When BI3 (space group P63/mmc) is calculated with r2SCAN+D4, the cell volume V (Z = 2) is 428.1 Å³.

We ran PET-OMat-S (machine-learned potential) on Ir4Mn (space group No. 87) (remark: not the ground state) and found that its unit cell volume (Z = 2) is 141.4 Å³ and its volume per atom is 14.14 Å³.

When δ-NbN is calculated with r2SCAN+rVV10, the cell volume V is 85.37 Å³, the number of formula units Z is 4 and the volume per atom is 10.67 Å³.

We ran SCAN on tetragonal perovskite NbKO3 and found that its unit-cell volume is 64.31 Å³, its number of formula units Z is 1 and its volume per atom is 12.86 Å³.

When ZnSiN2 (space group No. 160) is calculated with PBE+D3(BJ), the volume of the unit cell (hexagonal axes, Z = 3) is 126.9 Å³ and the volume per atom is 10.58 Å³.

We ran r²SCAN on Sr2C4O4N4 (space group No. 1) and found that its unit cell volume (Z = 1) is 173.3 Å³ and its volume per atom is 12.38 Å³.

We ran MACE-MPA-0 (machine-learned potential) on MgGeZnO3 (space group No. 156) and found that its cell volume (Z = 1) is 83.01 Å³.

When SnMgSi2O6 (space group No. 148) is calculated with r2SCAN+rVV10, the cell volume (hexagonal axes, 60 atoms) is 745.5 Å³ and the volume per atom is 12.43 Å³.